{"compound": "ordered HfS1.4Se0.6", "space_group": "#8", "system": "2D sheet, 2-layer slab", "method": "DFT (PBEsol)", "surface electron affinity [eV]": 5.2}
{"compound": "Ca2MgPt2In3", "space_group": "Cm", "method": "r2SCAN meta-GGA", "elastic constant C44 [GPa]": 56.3, "elastic constant C55 [GPa]": 30.3, "elastic constant C66 [GPa]": 30.3, "elastic constant C15 [GPa]": 0.4, "elastic constant C25 [GPa]": 1.9, "elastic constant C35 [GPa]": 1.7}